Simulation summary

We ran r2SCAN with HSE06 band edges on Ni_Ge in monoclinic ordered BeGeAs₁.₅P₀.₅ [C2, No. 5] (under the most favorable growth conditions for the defect) and found that its formation energy with Fermi level at valence band top (charge 0) is 1.77 eV, its formation energy with Fermi level at valence band top (charge -1) is 2.20 eV, its formation energy with Fermi level at valence band top (charge -2) is 3.26 eV and its formation energy with Fermi level at valence band top (charge -3) is 5.18 eV.